DFT results

## Pb$_{3}$MgSnS$_{5}$ (R3m)
r²SCAN-L results
calculated band gap: 0.32 eV